First-principles data

## ordered Hf0.25Zr0.25Ti0.5NbGe (Amm2, orthorhombic)
PET-OMAD-S (machine-learned potential) results
unit cell volume (24 atoms): 417.0 Å³

## HfV2C (Cmcm, orthorhombic)
MACE-MPA-0 (machine-learned potential) results
unit cell volume (16 atoms): 204.9 Å³
volume per atom: 12.81 Å³

## CuZr4S8 (F-43m, cubic)
r2SCAN meta-GGA results
cell volume V (Z = 4): 1132 Å³

## SrInTaO5 (C2/c, monoclinic)
r2SCAN meta-GGA results
unit-cell volume: 477.8 Å³
number of atoms in the cell: 32

## Ce7In3O2 (I4/mmm, tetragonal)
r2SCAN meta-GGA results
unit-cell volume (24 atoms): 643.2 Å³

## ordered W0.75Mo0.25S2 (Pmm2, orthorhombic)
MACE-MPA-0+D3(BJ) (machine-learned potential) results
unit cell volume: 215.4 Å³
number of atoms in the cell: 12

## Lu4W3Mo3O24 (P1)
r2SCAN meta-GGA results
unit-cell volume: 441.0 Å³
number of formula units Z: 1

## Cs2FeGaS4 (C2, monoclinic)
r2SCAN+rVV10 results
conventional cell volume: 477.0 Å³
number of formula units Z: 2

## Li4IrOsO7 (P1, triclinic)
r2SCAN meta-GGA results
cell volume: 129.3 Å³
number of formula units Z: 1
volume per atom: 9.950 Å³

## NaLi2CuTiSe4 (P-42m, tetragonal)
DFT (PBE) results
volume of the conventional unit cell (Z = 1): 227.3 Å³

## CdSnSe (Cmme, orthorhombic)
r2SCAN+rVV10 results
cell volume (12 atoms): 307.2 Å³
volume per atom: 25.60 Å³

## BiVS4 (P-6m2, hexagonal)
PBE+D3(BJ) results
unit cell volume: 120.4 Å³
number of formula units Z: 1